{"formula": "ScNi3Ge2", "sg": "P6_3/mmc", "xc": "r2SCAN meta-GGA", "cell volume (Z = 2) [Å³]": 166.0, "volume per atom [Å³]": 13.83}
{"formula": "MnTa3O6", "sg": "Immm", "xc": "GGA-PBE", "volume of the unit cell (40 atoms) [Å³]": 476.0}
{"formula": "MgSn5O6", "sg": "Pm", "xc": "r2SCAN+D3(BJ)", "cell volume [Å³]": 217.0, "number of formula units Z": 1, "volume per atom [Å³]": 18.08}
{"formula": "La3Ni2B2N3", "sg": "I4/mmm", "xc": "r2SCAN meta-GGA", "volume of the conventional unit cell [Å³]": 280.7, "number of atoms in the cell": 20}
{"formula": "NbBrCl4", "sg": "P-1", "xc": "r2SCAN+rVV10", "unit cell volume (12 atoms) [Å³]": 323.9, "volume per atom [Å³]": 26.99}
{"formula": "Hf3In4", "sg": "P4/mbm", "xc": "r2SCAN meta-GGA", "conventional cell volume [Å³]": 325.1, "number of formula units Z": 2}
{"formula": "TlIF6", "sg": "R-3m", "xc": "r2SCAN meta-GGA", "volume of the conventional unit cell (hexagonal axes) [Å³]": 424.6, "number of formula units Z": 3}
{"formula": "ordered Cd0.2Zn0.8O", "sg": "Cmc2_1", "xc": "r2SCAN meta-GGA", "volume of the conventional unit cell (40 atoms) [Å³]": 502.4}
{"formula": "CoGa2", "sg": "P4/mmm", "xc": "GGA-PBEsol", "volume of the unit cell [Å³]": 41.46, "number of formula units Z": 1, "volume per atom [Å³]": 13.82}
{"formula": "WSeS (tungsten sulfoselenide)", "sg": "P-6m2", "xc": "PBE+D3(BJ)", "unit cell volume (Z = 4) [Å³]": 223.3}
{"formula": "cubic potassium tantalate", "xc": "GGA-PBEsol", "cell volume [Å³]": 63.56, "number of formula units Z": 1}
{"formula": "Mn (manganese)", "sg": "Im-3m", "xc": "PET-OMat-S (machine-learned potential)", "remark": "not the ground state", "conventional cell volume (2 atoms) [Å³]": 22.61, "volume per atom [Å³]": 11.31}